DFT results

TiMoInC (titanium molybdenum indium carbide) (P-6m2) by PET-OMAD-S (machine-learned potential) => unit cell volume 114.9 Å³, number of formula units Z 2, volume per atom 14.36 Å³
Cs2TiBrI5 (I4mm) by DFT (LDA) => unit cell volume 657.4 Å³, number of formula units Z 2